Computed values

r2SCAN+rVV10 gives BaHg3Sc2Ru2O12 (Pn-3) a site magnetic moment (max.) of 1.45 μ_B, a μ_0M of 0.00 T and an E(lowest non-FM order) − E(FM) of -81 meV per magnetic atom.
r2SCAN+U gives orthorhombic perovskite lanthanum orthochromite a site magnetic moment (max.) of 2.37 μ_B, a μ_0M of 0.00 T and an E(lowest non-FM order) − E(FM) of -63 meV per magnetic atom. In experiments on LaCrO3 (Pnma), the ordered moment is 2.5 μB (orthorhombic perovskite, for Cr, neutron diffraction).
r²SCAN gives Rb2LiMnH6 (P-3m1) (remark: the magnetic order is undecided) a site magnetic moment (max.) of 1.58 μ_B, a μ_0M of 0.16 T and an E(lowest non-FM order) − E(FM) of 0.0 meV per magnetic atom.
r²SCAN predicts that tetragonal BiScCa (I4/mmm, No. 139) (remark: the magnetic order is undecided) has a site magnetic moment (max.) of 0.54 μ_B, a μ_0M of 0.10 T, a spin polarization ratio at the Fermi energy (absolute value) of 55 % and an E(lowest non-FM order) − E(FM) of 1 meV per magnetic atom.
r²SCAN predicts that cubic Ga3Co20B6 (Fm-3m, No. 225) has a site magnetic moment (max.) of 1.56 μ_B, a μ_0M of 0.97 T, a spin polarization ratio at the Fermi energy (absolute value) of 48 % and an E(lowest non-FM order) − E(FM) of 52 meV per magnetic atom.
r²SCAN predicts that orthorhombic Ir2Fe2ZrY (Imm2, No. 44) has a site magnetic moment (max.) of 2.83 μ_B, a μ_0M of 0.58 T, a spin polarization ratio at the Fermi energy (absolute value) of 25 % and an E(lowest non-FM order) − E(FM) of 9.7 meV per magnetic atom.
r2SCAN+rVV10 predicts that tetragonal Sn2Ba3 (P4/mbm, No. 127) (remark: the magnetic order is undecided) has a site magnetic moment (max.) of 0.08 μ_B, a μ_0M of 0.02 T and a spin polarization ratio at the Fermi energy (absolute value) of 28 %.
r2SCAN+rVV10 gives monoclinic Mo2Au2CoTe5 (P21/m, No. 11) a site magnetic moment (max.) of 1.64 μ_B, a μ_0M of 0.00 T, a spin polarization ratio at the Fermi energy (absolute value) of 0.00 % and an E(lowest non-FM order) − E(FM) of -7 meV per magnetic atom.